Computed values

According to PET-MAD-S 1.6 (machine-learned potential), L12 Cu3Al has a unit cell volume (Z = 1) of 48.44 Å³. At the DFT-PBEsol level, cubic TaNb2 (Fd-3m) shows a unit cell volume of 434.4 Å³ and a number of formula units Z of 8. At the DFT-PBEsol level, CsRbSe3 (Cmc21) shows a unit cell volume of 686.1 Å³ and a number of atoms in the cell of 20. According to DFT (r2SCAN), Sc4PdPt3Sb4 (P-43m) has a unit cell volume of 256.1 Å³ and a number of atoms in the cell of 12. According to r2SCAN+rVV10, rocksalt rubidium hydride has a unit cell volume of 211.0 Å³ and a number of atoms in the cell of 8. At the DFT (LDA) level, cubic Rb3Bi (Fm-3m) shows a unit cell volume (Z = 4) of 659.5 Å³ and a volume per atom of 41.22 Å³. At the r2SCAN+rVV10 level, monoclinic Bi2Sb2TeSe5 (P2_1/m) shows a unit cell volume (40 atoms) of 1224 Å³. According to DFT-PBEsol, orthorhombic BaPbZr2O6 (Pmm2) has a unit cell volume (Z = 1) of 146.1 Å³ and a volume per atom of 14.61 Å³.